We ran r²SCAN on GaBaAsO [P6_3mc] (at 300 K) and found that its cubic forces at classical thermal displacements percent of harmonic is 20, its four phonon percent of heat carrying phonons scattering is 8 and its tunnelling percent of conductivity is 1.

When CdPb2O2Br2 [C2/m] (at 300 K) is calculated with r2SCAN+rVV10, the cubic forces at classical thermal displacements percent of harmonic is 20, the four phonon percent of heat carrying phonons scattering is 13 and the tunnelling percent of conductivity is 5.

When GaY3O6 [Cmc2_1] (at 600 K) is calculated with r²SCAN, the cubic forces at classical thermal displacements percent of harmonic is 22, the four phonon percent of heat carrying phonons scattering is 10 and the tunnelling percent of conductivity is 22.

We ran r²SCAN on Ga8As7N [F-43m] (at 600 K) and found that its cubic forces at classical thermal displacements percent of harmonic is 23, its four phonon percent of heat carrying phonons scattering is 16 and its tunnelling percent of conductivity is 5.